r2SCAN meta-GGA gives Rh2Pt6Cu in C2/m a formation energy relative to the convex hull of 31 meV per atom, an atomization energy per atom of 5.48 eV per atom, a DOS at EF of 1.15 per eV per atom, a γ_bare of 24.48 mJ/(mol K²), a crystal density of 18.15 g/cm^3 and a formation energy per atom including spin-orbit coupling of -0.046 eV per atom. r2SCAN meta-GGA predicts that La3Pd6Ag2 in Im-3m has a formation energy relative to the convex hull of 32 meV per atom, an atomization energy per atom of 4.51 eV per atom, a DOS at EF of 0.20 per eV per atom, a γ_bare of 5.3 mJ/(mol K²) and a crystal density of 9.00 g/cm^3. r2SCAN+U gives BaCoV2O8 in P-3 a 50 K vibrational entropy of 20 J/(mol K), a 100 K vibrational entropy of 66 J/(mol K), a 200 K vibrational entropy of 158 J/(mol K), a 298 K vibrational entropy of 236 J/(mol K), a 600 K vibrational entropy of 410 J/(mol K) and a 1000 K vibrational entropy of 553 J/(mol K). PBEsol+DMFT gives Ta4CoSi in I422 an electronic specific heat coefficient of 15.678 mJ/(mol K²). a learned potential, harmonic, on a structure that the potential relaxed and DFT didn't predicts that KBaGaIrO6 in F-43m has a MLIP ratio of the top to the bottom of the first phonon gap (1 if gapless) of 1.08, a zero-point vibrational energy (ZPVE) from a machine-learning interatomic potential of 57.9 meV per atom and a vibrational entropy at 298 K from a machine-learning potential of 215 J/(mol K). r2SCAN meta-GGA predicts that MnNi6Zn3 in P21/m has a formation energy relative to the convex hull of 46 meV per atom, an atomization energy per atom of 3.74 eV per atom, a DOS at EF of 0.49 per eV per atom, a γ_bare of 11.5 mJ/(mol K²) and a crystal density of 8.74 g/cm^3. r2SCAN meta-GGA predicts that HfVCo in Amm2 has a formation energy relative to the convex hull of 84 meV per atom, an atomization energy per atom of 5.44 eV per atom, a DOS at EF of 0.82 per eV per atom, a γ_bare of 5.82 mJ/(mol K²), a crystal density of 10.82 g/cm^3 and a formation energy per atom including spin-orbit coupling of -0.196 eV per atom. r2SCAN+rVV10 predicts that amorphous In15Ge27Te58 (remark: a learned potential made the glass) has a vibrational entropy at 300 K of 5.68 k_B per atom and a zero-point energy per atom of 19.7 meV per atom. PET-OMAD-S (machine-learned potential) gives LiMgPtSn in F-43m a lowest Γ-point phonon frequency excluding acoustic modes (imaginary reported as negative) of 118.2 cm^-1, a linear CTE α_avg (300 K) of 16.23 ppm/K, a thermodynamic Grüneisen parameter γth at room temperature of 1.911, a Cp at room temperature of 94.12 J/(mol K) and an entropy (298.15 K) of 131.76 J/(mol K). PBEsol+DMFT gives CoAu2AgIn in P3m1 an electronic specific heat coefficient of 23.030 mJ/(mol K²). r2SCAN meta-GGA predicts that La3Fe2Sn4 in C2/m has a formation energy relative to the convex hull of 128 meV per atom, an atomization energy per atom of 4.34 eV per atom, a DOS at EF of 0.53 per eV per atom, a γ_bare of 11.16 mJ/(mol K²), a crystal density of 6.98 g/cm^3 and a formation energy per atom including spin-orbit coupling of -0.545 eV per atom. r2SCAN meta-GGA gives SrMn2S4 in Fdd2 a CV,m at 50 K of 41.3 J/(mol K), a CV,m at 100 K of 95.2 J/(mol K), a CV,m at 200 K of 144.2 J/(mol K), a CV,m at 298 K of 159.6 J/(mol K), a CV,m at 600 K of 170.8 J/(mol K) and a CV,m at 1000 K of 172.9 J/(mol K). r2SCAN meta-GGA gives SrPdAuSi2 in I-4m2 a formation energy relative to the convex hull of 19 meV per atom, an atomization energy per atom of 4.37 eV per atom, a DOS at EF of 0.41 per eV per atom, a γ_bare of 4.85 mJ/(mol K²), a crystal density of 7.77 g/cm^3 and a formation energy per atom including spin-orbit coupling of -0.653 eV per atom. r2SCAN meta-GGA predicts that Ba3Mg in Cmcm has a formation energy relative to the convex hull of 56 meV per atom, an atomization energy per atom of 1.94 eV per atom, a DOS at EF of 0.84 per eV per atom, a γ_bare of 7.92 mJ/(mol K²) and a crystal density of 3.44 g/cm^3. harmonic phonons in HSE06 (as a correction to r2SCAN's) predicts that MgO2 in Pa-3 has an upper-to-lower edge frequency ratio of the lowest phonon band gap (HSE06, 1 if no gap) of 1.65, a HSE06 zero-point energy of 80.1 meV per atom, a vibrational entropy at 298 K (HSE06) of 41.7 J/(mol K) and a heat capacity at 298 K in the harmonic approximation (HSE06) of 53.1 J/(mol K). r2SCAN+rVV10 predicts that PtIn10Se10 in Pbam has a formation energy relative to the convex hull of 33 meV per atom, an atomization energy per atom of 3.46 eV per atom, a DOS at EF of 0.03 per eV per atom, a γ_bare of 1.3 mJ/(mol K²), a crystal density of 6.35 g/cm^3 and a formation energy per atom including spin-orbit coupling of -0.618 eV per atom. r2SCAN meta-GGA predicts that RhPd2Cu in R3m has a formation energy relative to the convex hull of 92 meV per atom, an atomization energy per atom of 4.35 eV per atom, a DOS at EF of 1.04 per eV per atom, a γ_bare of 9.76 mJ/(mol K²) and a crystal density of 11.28 g/cm^3. PET-MAD, harmonic, on a structure that the potential relaxed and DFT didn't gives W2CuSn in P3 a MLIP ratio of the top to the bottom of the first phonon gap (1 if gapless) of 1.05, a zero-point vibrational energy (ZPVE) from a machine-learning interatomic potential of 26.3 meV per atom and a vibrational entropy at 298 K from a machine-learning potential of 149.2 J/(mol K). r2SCAN+rVV10 predicts that amorphous Ge31Sb11Te58 (remark: a learned potential made the glass) has a vibrational entropy at 300 K of 5.70 k_B per atom and a zero-point energy per atom of 19.3 meV per atom. r2SCAN meta-GGA predicts that Zr9S2 in I41/amd has a 50 K vibrational entropy of 31 J/(mol K), a 100 K vibrational entropy of 117 J/(mol K), a 200 K vibrational entropy of 262 J/(mol K), a 298 K vibrational entropy of 362 J/(mol K), a 600 K vibrational entropy of 547 J/(mol K) and a 1000 K vibrational entropy of 686 J/(mol K). r2SCAN meta-GGA gives ordered La3In0.8Ga0.2 in P4/mmm a formation energy relative to the convex hull of 21 meV per atom, an atomization energy per atom of 3.94 eV per atom, a DOS at EF of 1.26 per eV per atom, a γ_bare of 11.84 mJ/(mol K²) and a crystal density of 6.74 g/cm^3. PBEsol+DMFT predicts that MoSeTe in P3m1 (on the lattice of MnSeTe) has an electronic specific heat coefficient of 2.724 mJ/(mol K²). PBEsol+DMFT gives Ni4Zn in I4/m an electronic specific heat coefficient of 56.10 mJ/(mol K²). r2SCAN meta-GGA predicts that TiVMoRh in P4mm has a formation energy relative to the convex hull of 66 meV per atom, an atomization energy per atom of 5.53 eV per atom, a DOS at EF of 0.39 per eV per atom, a γ_bare of 3.68 mJ/(mol K²) and a crystal density of 8.50 g/cm^3.